DFT results

r²SCAN+rVV10 predicts that Na3MgIn3Br8 (space group R-3m) has an energy above hull of 51 meV/atom, a cohesive energy of 2.97 eV/atom and a density of 3.82 g/cm³.
r²SCAN gives HfZrCuZn (space group P4mm, tetragonal) a field gradient Vzz (Zn) of -1.10 ×10²¹ V/m², a field gradient's asymmetry (Zn) of 0.04, a quadrupole coupling size (Zn) of 3.23 MHz and a highest NQR line (Zn) of 0.969 MHz.
LDA gives La2RhNiB2N2 (space group P-4m2, tetragonal) a volume of 12.9 Å³ per atom.
r²SCAN with HSE06 band edges predicts that Bi_i in zircon-type BiVO4 (remark: further charges may be stable) has a zero phonon line (hole capture at charge +2) of 3.09 eV, a relaxation energy (hole capture at charge +2) of 1.20 eV, a mean phonon energy (hole capture at charge +2) of 67 meV, a lower bound on the Huang Rhys factor (hole capture at charge +2) of 17.8, a classical barrier to nonradiative capture (hole capture at charge +2) of 0.75 eV and an emission peak if radiative (hole capture at charge +2) of 1.90 eV.